{"compound": "OsZrP", "space_group": "P-62m", "method": "r²SCAN", "energy of formation [eV/atom]": -1.01}
{"compound": "SnPtPd4", "space_group": "Cmmm", "method": "r²SCAN", "interband ε2 (0.5 eV)": 89, "interband ε2 (0.75 eV)": 50, "interband ε2 (1 eV)": 44, "interband ε2 (1.25 eV)": 39, "interband ε2 (1.5 eV)": 30, "interband ε2 (2 eV)": 20}
{"compound": "orthorhombic bismuth niobate", "method": "r²SCAN", "nearest neighbours (Nb–O) [Å]": 1.85, "nearest neighbours (Bi–O) [Å]": 2.14}
{"compound": "SnOsTaLi", "space_group": "F-43m", "method": "LDA", "mean electron mass [m_e]": 0.41}
{"compound": "Y3LaSe6", "space_group": "P2_1/m", "method": "r2SCAN+rVV10", "mean phonon frequency (La) [cm-1]": 106, "mean phonon frequency (Y) [cm-1]": 141, "mean phonon frequency (Se) [cm-1]": 138}
{"compound": "PdSr2Se", "space_group": "R-3m", "method": "HSE", "calculated band gap [eV]": 0.92}
{"compound": "Sc2SbTe(11-20)", "space_group": "R-3m", "system": "film 6.2 angstroms in thickness", "method": "r²SCAN", "work function [eV]": 3.72}
{"compound": "B2 cadmium oxide", "method": "r²SCAN", "states at the Fermi level [per eV per atom]": 0.060}
{"compound": "cubic potassium perchlorate", "method": "r²SCAN", "powder d [pm/V]": 0.43, "largest d with pump and harmonic polarised alike [pm/V]": 0.59, "refractive index": 1.43, "Miller ratio [pm/V]": 0.381, "experiment": "KClO4 (orthorhombic, Pnma): refractive index 1.4737"}
{"compound": "LiRb2Cl3", "space_group": "Cmcm", "method": "r2SCAN+rVV10", "hole mass (along c) [m_e]": 0.74, "hole mass (along a) [m_e]": 44}
{"compound": "TiSn2S2Se4", "space_group": "P-3m1", "method": "rVV10", "lowest optical phonon at the zone centre (negative if imaginary) [cm⁻¹]": -107.6}
{"compound": "Mn2SnS6", "space_group": "C2/m", "system": "at 600 K", "method": "r2SCAN+rVV10", "frequency below which heat is carried in 100 nm grains (50%) [cm-1]": 82, "frequency below which heat is carried in 100 nm grains (90%) [cm-1]": 156}